DFT results

Within PBE, BiGeF5 [P21] is found to have a mass per unit volume of 4.58 g/cm³, a decomposition energy (negative if stable) of 12 meV atom⁻¹ and a cohesion energy of 3.99 eV/atom.
Within r2SCAN, cubic ZnReCl6 [Fm-3m, No. 225] is found to have a mass per unit volume of 3.47 g/cm³, a decomposition energy (negative if stable) of 228 meV atom⁻¹ and a cohesion energy of 2.91 eV/atom.
tetragonal LiTaTeO6 [P-421m, No. 113] was studied in r2SCAN, where its mass per unit volume equals 6.62 g/cm³, its decomposition energy (negative if stable) equals 79 meV atom⁻¹ and its cohesion energy equals 5.21 eV/atom.
tetragonal ThIrSi [I41md, No. 109] was studied in r2SCAN, where its mass per unit volume equals 11.94 g/cm³, its decomposition energy (negative if stable) equals 9 meV atom⁻¹, its cohesion energy equals 6.99 eV/atom and its DOS(EF) equals 0.77 per eV per atom.
Within r2SCAN, orthorhombic LaReRh2Si2 [Cmmm, No. 65] is found to have a mass per unit volume of 9.63 g/cm³, a decomposition energy (negative if stable) of 178 meV atom⁻¹, a cohesion energy of 6.05 eV/atom and a DOS(EF) of 0.53 per eV per atom.
Within PBE, LiBeCl3 [Cmc21] is found to have a mass per unit volume of 1.84 g/cm³, a decomposition energy (negative if stable) of 28 meV atom⁻¹ and a cohesion energy of 3.53 eV/atom.
Within r2SCAN, hexagonal LuAuCd [P-62m, No. 189] is found to have a mass per unit volume of 12.41 g/cm³, a decomposition energy (negative if stable) of -18 meV atom⁻¹, a cohesion energy of 3.61 eV/atom and a DOS(EF) of 0.57 per eV per atom.
Within r2SCAN+rVV10, LiSr2AuP2 [P-6m2] is found to have a mass per unit volume of 5.45 g/cm³, a decomposition energy (negative if stable) of 7 meV atom⁻¹ and a cohesion energy of 3.83 eV/atom.
Within r2SCAN, cubic NiBeSi [F-43m, No. 216] is found to have a mass per unit volume of 4.50 g/cm³, a decomposition energy (negative if stable) of 157 meV atom⁻¹, a cohesion energy of 4.62 eV/atom and a DOS(EF) of 0.38 per eV per atom.
rhombohedral Li2Pb2Te3 [R-3m, No. 166] was studied in r2SCAN+rVV10, where its mass per unit volume equals 6.52 g/cm³, its decomposition energy (negative if stable) equals 21 meV atom⁻¹ and its cohesion energy equals 3.19 eV/atom.
Within r2SCAN+rVV10, TlBi [Cmcm] is found to have a mass per unit volume of 10.20 g/cm³, a decomposition energy (negative if stable) of 79 meV atom⁻¹, a cohesion energy of 2.39 eV/atom and a DOS(EF) of 0.47 per eV per atom.
Within r2SCAN+D4, hexagonal PH3F2 [P63/mmc, No. 194] is found to have a mass per unit volume of 1.84 g/cm³.
Within r2SCAN, trigonal lithium borofluoride (LiBF4) [P3121, No. 152] is found to have a mass per unit volume of 2.13 g/cm³, a decomposition energy (negative if stable) of -75 meV atom⁻¹ and a cohesion energy of 5.05 eV/atom. When LiBF4 (P3121) is measured, the density is 1.967 g/cm³.
tetragonal BaMg2SnBi [P4/nmm, No. 129] was studied in r2SCAN+rVV10, where its mass per unit volume equals 5.65 g/cm³, its decomposition energy (negative if stable) equals 77 meV atom⁻¹, its cohesion energy equals 2.99 eV/atom and its DOS(EF) equals 0.10 per eV per atom.
trigonal CoVS2 [P3m1, No. 156] was studied in r2SCAN, where its mass per unit volume equals 4.28 g/cm³, its decomposition energy (negative if stable) equals 109 meV atom⁻¹ and its cohesion energy equals 4.65 eV/atom.
orthorhombic MnBrCl [Pnma, No. 62] was studied in r2SCAN+U, where its mass per unit volume equals 3.76 g/cm³ and its decomposition energy (negative if stable) equals 15 meV atom⁻¹.
Within r2SCAN, rhombohedral Bi2MgTeO6 [R-3, No. 148] is found to have a mass per unit volume of 7.59 g/cm³, a decomposition energy (negative if stable) of 223 meV atom⁻¹ and a cohesion energy of 3.95 eV/atom.
orthorhombic lithium tetrathiophosphate (Li3PS4) [Pnma, No. 62] was studied in r2SCAN, where its mass per unit volume equals 1.84 g/cm³, its decomposition energy (negative if stable) equals 21 meV atom⁻¹ and its cohesion energy equals 3.55 eV/atom.
Within r2SCAN, hexagonal BaMg2F6 [P63/mcm, No. 193] is found to have a mass per unit volume of 3.72 g/cm³, a decomposition energy (negative if stable) of 21 meV atom⁻¹ and a cohesion energy of 5.13 eV/atom.
Within r2SCAN, Sr3N2 [P-3m1] is found to have a mass per unit volume of 3.85 g/cm³, a decomposition energy (negative if stable) of 88 meV atom⁻¹, a cohesion energy of 3.59 eV/atom and a DOS(EF) of 0.33 per eV per atom.
AgBiSbAs5P8 [Pnma] was studied in r2SCAN, where its mass per unit volume equals 4.10 g/cm³, its decomposition energy (negative if stable) equals 21 meV atom⁻¹ and its cohesion energy equals 3.08 eV/atom.
Within PBEsol, tetragonal RuAgCu2 [P4/mmm, No. 123] is found to have a mass per unit volume of 10.53 g/cm³, an avg. NN distance rNN of 2.602 Å, a lattice constant a of 4.497 Å, a lattice parameter c of 2.620 Å and an average distance from the Ru site to its 12 nearest neighbors of 2.701 Å.
Within r2SCAN, Sc2TiCrC4 [Immm] is found to have a mass per unit volume of 4.54 g/cm³, a cohesion energy of 6.36 eV/atom and a DOS(EF) of 0.28 per eV per atom.
Within r2SCAN+U, monoclinic manganese(II) selenite (MnSeO3) [Cc, No. 9] is found to have a mass per unit volume of 3.96 g/cm³ and a decomposition energy (negative if stable) of 33 meV atom⁻¹.